Calculated properties

1. PbZnSe2 [P-6m2]: r2SCAN+rVV10 unit cell volume 245.6 Å³, number of atoms in the cell 8
2. strontium copper platinum germanide SrCuPtGe₂ [I4̄m2]: DFT-HSE06 unit cell volume 193.9 Å³, number of atoms in the cell 10, volume per atom 19.39 Å³
3. Nd6Ni13Al4 [Im-3m]: DFT-PBE unit cell volume 766.8 Å³, number of formula units Z 2, volume per atom 16.67 Å³
4. KVO2(SO4) [P212121]: r2SCAN+U unit cell volume (Z = 4) 501.5 Å³, volume per atom 13.93 Å³